First-principles data

- Ba2Ir3PdSb4 (space group P-4m2): r²SCAN E above hull 27 meV per atom, cohesion energy 4.64 eV per atom, electronic DOS g(EF) 0.55 per eV per atom, bare Sommerfeld coefficient 13.0 mJ/(mol K²), theoretical density 10.24 g/cm³, E_form (SOC) -0.651 eV per atom
- In2Ir2La5 (space group Cmce): r²SCAN E above hull 70 meV per atom, cohesion energy 4.95 eV per atom, electronic DOS g(EF) 0.74 per eV per atom, bare Sommerfeld coefficient 15.75 mJ/(mol K²), theoretical density 8.15 g/cm³, E_form (SOC) -0.635 eV per atom
- ordered Hf0.75Ti0.25P (space group P3m1): PBEsol+DMFT linear specific heat coefficient γ 1.352 mJ/(mol K²)
- BaPdSr3 (space group I4mm): r²SCAN+rVV10 E above hull 5 meV per atom, cohesion energy 2.77 eV per atom, electronic DOS g(EF) 0.67 per eV per atom, bare Sommerfeld coefficient 7.85 mJ/(mol K²), theoretical density 3.59 g/cm³